DFT results

WMoO6 (P1) by r2SCAN+U, an upper bound => energy gain from the polar distortion 64.9 meV atom⁻¹, energy barrier for polarization reversal 64.9 meV atom⁻¹